Computed values

r²SCAN predicts that CuAgCaCl4 in P2_1/c, No. 14 has a ΔH_f of -1.51 eV per atom. PET-OMAD-S (machine-learned potential) gives Al3BN4 in P-43m a volume of 9.2 A^3/atom. r²SCAN+U gives UNaO2Br2 in Amm2, No. 38 an energy above hull (E_hull) of 43 meV/atom and a mass density of 4.89 g cm⁻³. r²SCAN predicts that wurtzite-stannite HgCu2SiSe4 has a per-axis u_rms of Si at T = 0 K of 4.9 pm, a per-axis u_rms of Si at T = 300 K of 9.4 pm, a per-axis u_rms of Cu at T = 0 K of 5.4 pm, a per-axis u_rms of Cu at T = 300 K of 13.6 pm, a per-axis u_rms of Se at T = 0 K of 4.3 pm and a per-axis u_rms of Se at T = 300 K of 10.5 pm. r²SCAN+rVV10 predicts that cubic VN(100) grown on tetragonal ThOS(001) (remark: this method failed a lab check: work of separation) has a work of interfacial separation of 0.808 J/m2. r²SCAN predicts that Al3Ir3Zr2Ba in P4/nmm, No. 129 has a volume of 20.2 A^3/atom. AMSET without the carriers' screening of phonons (r²SCAN's bands fitted to HSE06's, with spin-orbit coupling) gives PtSr4As2 in I-42d, No. 122 (temperature: 600, bands: hse06, carriers: electrons, doping: 19) a S (AMSET, n_e = 10¹⁹ cm⁻³, T = 600 K) of -500 uV/K, a peak n-type thermoelectric power factor S²σ at 600 K from AMSET of 11.9 μW/(cm K²), a peak n-type thermoelectric power factor S²σ at 600 K along the most favorable axis, from AMSET of 27.1 μW/(cm K²), an n-type power factor anisotropy at 600 K (AMSET, best-axis peak over worst-axis value at the same doping) of 6.4 and a zT_max (n-type, 600 K, assumed κ_lat) of 0.60. HSE06 + SOC gives Al2Ru in Fddd, No. 70 an intrinsic σ/τ at 300 K of 3.1e-05 ×10¹⁸ per Ω m s, an intrinsic σ/τ at 600 K of 0.026 ×10¹⁸ per Ω m s and an intrinsic σ/τ at 900 K of 0.31 ×10¹⁸ per Ω m s. r²SCAN gives VHfB4 in Immm, No. 71 a magnitude of C_Q(V) of 2.66 MHz, a highest V NQR frequency of 0.540 MHz, a B-site V_zz of 0.46 ×10²¹ V/m², an EFG asymmetry parameter η at the B site of 0.64, a magnitude of C_Q(B) of 0.456 MHz and a highest B NQR frequency of 0.243 MHz. PBEsol predicts that ordered Ba0.5Ca0.5N6 in Pm, No. 6 (remark: doubtful: two programs disagree under PBEsol) has a ΔH_f of -0.22 eV per atom. r²SCAN predicts that Ga5Co4Fe in P4/mmm, No. 123 has an elastic shear modulus of 86.2 GPa, a Young modulus of 220 GPa, a Poisson ratio of 0.27, a mass density of 8.93 g cm⁻³, a bulk modulus of elasticity of 161 GPa and a universal elastic anisotropy (A_U) of 0.42. r²SCAN gives Co7Ge in Cmcm, No. 63 a net magnetization of 1.59 μB/atom. r²SCAN+rVV10 predicts that the cubic ZnS(100)/tetragonal ZnSiAs2(100) interface, coincidence cell 3 (remark: not checked against measurements) has a valence band offset E_v(ZnS) − E_v(ZnSiAs2) of -0.87 eV and a conduction band offset E_c(ZnS) − E_c(ZnSiAs2) of 0.51 eV. PBE0 predicts that a Hf–Hf defect pair (Hf_La–Hf_La) in hexagonal lanthanum(III) oxide in P-3m1, No. 164 has an E_b (positive means attraction) for (Hf_La-Hf_La)⁺² from Hf_La⁺¹ + Hf_La⁺¹ of 0.20 eV. r²SCAN gives Ba5In5Sn in P-6m2 a ρλ product along the least favorable axis of 67.4 ×10⁻¹⁶ Ω m². r²SCAN gives Ta5N6 in P63/mcm (at 300 K) a third-order anharmonic force in classically sampled thermal configurations as a percent of the harmonic force of 12, a four-phonon percentage of the total scattering rate of heat-carrying phonons of 12 and an off-diagonal contribution to lattice thermal conductivity in percent of 3. HSE06 predicts that a neutral N-on-B antisite in Ga3BN2As2 in Cm, No. 8 (32-atom cell, from the pure elements) (remark: doubtful: it includes the strain energy of another functional's geometry) has a formation energy E_f of 4.47 eV. r²SCAN+rVV10 gives BeCs3Br5 in I4/mcm, No. 140 a volume of 36.2 A^3/atom. r²SCAN gives TlOsP2O8 in P-3, No. 147 a volume of 14.5 A^3/atom. r²SCAN gives Nb4TaBa2O9 in P4/mmm, No. 123 a Ba-site V_zz of -0.53 ×10²¹ V/m², an EFG asymmetry parameter η at the Ba site of 0.00, a magnitude of C_Q(Ba) of 3.04 MHz, a highest Ba NQR frequency of 1.52 MHz, a Ta-site V_zz of -34.7 ×10²¹ V/m² and an EFG asymmetry parameter η at the Ta site of 0.00. r²SCAN gives Fe2Pu in Fd-3m, No. 227 a bulk modulus of 102 GPa. r²SCAN+rVV10 gives InSe(0001) [P-6m2] grown on monoclinic Zn3Mo2O9(001) a work of interfacial separation of 0.34 J/m2, a shortest interatomic distance across the interface of 2.81 Å and an interface dipole potential of -0.62 eV. PET-OMAD-S+D3(BJ) (machine-learned potential) predicts that ZrSe5 in Cmcm, No. 63 (-1.6% uniaxial strain along [001]) has a volume of 23.3 A^3/atom. r²SCAN+rVV10 gives C11H4Cl2F3N5O3S4 in P-1, No. 2 an energy above hull (E_hull) of 256 meV/atom, a cohesive energy of 4.84 eV per atom and a mass density of 2.03 g cm⁻³.